| Compound | Symmetry | Method | Remark | Undoped Seebeck coefficient with scattering by density of states (600 K) [μV/K] | Undoped Seebeck coefficient with scattering by density of states (900 K) [μV/K] |
|---|---|---|---|---|---|
| monoclinic Au2Tl2P2Se6 | C2/m, no. 12 | r2SCAN + SOC | The undoped crystal's own electrons and holes change the coefficient by 10 μV/K or more up to 10¹⁸ per cm³ at 900 K, and the second set's often at heavier doping and lower temperature too. Those values hang on the gap, and on giving electrons and holes the same relaxation time. r2SCAN usually makes a gap too narrow. HSE06 gives these bands a gap of 1.55 eV | -831 | -558 |